With r2SCAN, we obtain for Al₂TiSc in P4/mmm, #123 an energy above the convex hull of 24 meV/atom, a cohesive energy of 4.41 eV/atom, a Fermi-level density of states of 0.47 per eV per atom, a Sommerfeld constant without mass enhancement of 4.48 mJ/(mol K²) and a ρ_calc of 3.41 g/cm3. With r2SCAN, we obtain for Ra₄CmIr₃O₁₂ in C2/m, #12 an energy above the convex hull of 0.0 meV/atom, a cohesive energy of 5.39 eV/atom, a Fermi-level density of states of 0.30 per eV per atom, a Sommerfeld constant without mass enhancement of 0.85 ×10⁻⁴ k_B/K per atom, a ρ_calc of 10.31 g/cm3 and a total moment μ_tot of 0.00 μB per formula unit. With PBEsol+DMFT, we obtain for Pt₄CoGe₃ in I4/mmm, #139 (on the lattice of CoPt4Cu3) an electronic specific-heat coefficient γ of 16.808 mJ/(mol K²). With r2SCAN, we obtain for Ir₃Ru₂Gd₂B₄ in Fmmm, #69 an energy above the convex hull of 0.0 meV/atom, a cohesive energy of 6.81 eV/atom, a Fermi-level density of states of 0.47 per eV per atom, a Sommerfeld constant without mass enhancement of 12.1 mJ/(mol K²), a ρ_calc of 12.39 g/cm3 and a formation energy per atom including spin-orbit coupling of -0.732 eV/atom. With PBEsol+DMFT, we obtain for AlFe₄Hf₃ in R3̄m, #166 an electronic specific-heat coefficient γ of 21.112 mJ/(mol K²). With r2SCAN, we obtain for MoV₃Nb in C2/m, #12 an energy above the convex hull of 78 meV/atom, a cohesive energy of 5.23 eV/atom, a Fermi-level density of states of 1.16 per eV per atom, a Sommerfeld constant without mass enhancement of 13.65 mJ/(mol K²) and a ρ_calc of 7.69 g/cm3. With r²SCAN+rVV10, we obtain for Bi₃La₄Sr₂N₂ in I4/mmm, #139 an energy above the convex hull of 71 meV/atom, a cohesive energy of 4.76 eV/atom, a Fermi-level density of states of 0.28 per eV per atom, a Sommerfeld constant without mass enhancement of 7.3 mJ/(mol K²), a ρ_calc of 6.89 g/cm3 and a formation energy per atom including spin-orbit coupling of -1.288 eV/atom. Calculations on Mo2CoRh in Pmmm with r2SCAN yield an energy above the convex hull of 81 meV/atom, a cohesive energy of 5.37 eV/atom, a Fermi-level density of states of 0.52 per eV per atom, a Sommerfeld constant without mass enhancement of 4.92 mJ/(mol K²) and a ρ_calc of 10.62 g/cm3. With r²SCAN, quasi-harmonic to first order, at constant pressure, with the electrons' part, if any, we obtain for ordered Ba₀.₅Sr₀.₅F₂ in P4/mmm, #123 a r2SCAN-calculated heat capacity Cp at room temperature of 71.1 J/(mol K). Calculations on Hf₂SbTe₂ in P2₁/m, #11 with r²SCAN+rVV10 yield an energy above the convex hull of 43 meV/atom, a cohesive energy of 5.04 eV/atom, a Fermi-level density of states of 0.49 per eV per atom, a Sommerfeld constant without mass enhancement of 5.75 mJ/(mol K²), a ρ_calc of 8.73 g/cm3 and a formation energy per atom including spin-orbit coupling of -0.806 eV/atom. Calculations on SnZn₃Sb₃ in R3̄, #148 with r²SCAN+rVV10 yield an energy above the convex hull of 98 meV/atom, a cohesive energy of 2.38 eV/atom, a Fermi-level density of states of 0.29 per eV per atom, a Sommerfeld constant without mass enhancement of 4.76 mJ/(mol K²), a ρ_calc of 6.34 g/cm3 and a formation energy per atom including spin-orbit coupling of 0.034 eV/atom. Calculations on RbH₃P₂O₆ in P1̄, #2 with r2SCAN yield a phonon contribution to the entropy (T = 50 K) of 32 J/(mol K), a phonon contribution to the entropy (T = 100 K) of 79 J/(mol K), a phonon contribution to the entropy (T = 200 K) of 154 J/(mol K), a phonon contribution to the entropy (T = 298 K) of 212 J/(mol K), a phonon contribution to the entropy (T = 600 K) of 349 J/(mol K) and a phonon contribution to the entropy (T = 1000 K) of 476 J/(mol K).